{"formula": "Co4NiPtGa6", "sg": "I4/mmm", "xc": "SevenNet-0 (machine-learned potential)", "remark": "doubtful: it relaxed to a cell whose proportions differ from the given one's by over 8%", "G_Hill [GPa]": 38.07, "E_VRH [GPa]": 105.8, "maximum zone-centre phonon frequency ω_max of the modelled cell [cm-1]": 233.9, "ΔE_mix vs. P4/mmm Co₂NiGa₃ and P4/mmm Co₂PtGa₃ [meV atom⁻¹]": 1.922, "ν_VRH": 0.390, "longitudinal wave velocity of the polycrystalline aggregate [km s⁻¹]": 4.600}
{"formula": "RaP2O6", "sg": "P-31m", "xc": "PBEsol", "G_Hill [GPa]": 76.53, "E_VRH [GPa]": 194.8, "elastic stiffness coefficient c11 [GPa]": 325.6, "elastic stiffness coefficient c12 [GPa]": 95.01, "elastic stiffness coefficient c13 [GPa]": 58.04}